Simulation summary

compound  space group  case  theory  result
Ca2Ge0.5Si0.5O4  Pnma  random alloy  HSE06  calculated band gap with spin-orbit coupling 5.62 eV; calculated least direct gap 5.80 eV; calculated gap bowing 0.31 eV
BaZrPd2Sb2  P-3m1  -  r2SCAN+rVV10  calculated band gap with spin-orbit coupling 0.00 eV
LiPd4HgP  P4/mmm  -  HSE06  calculated band gap with spin-orbit coupling 0.00 eV
Zn2SnAs3  Cc  -  HSE06  calculated band gap with spin-orbit coupling 0.00 eV
MgZr3Ir4  R-3m  -  r²SCAN  calculated band gap with spin-orbit coupling 0.00 eV
Cu3Sn3S8  R-3m  -  r²SCAN  calculated band gap with spin-orbit coupling 0.00 eV
K2TaTe3O12  R-3m  -  r²SCAN  calculated band gap with spin-orbit coupling 0.00 eV
Ca2NiSn2  Pmmn  -  r²SCAN  calculated band gap with spin-orbit coupling 0.00 eV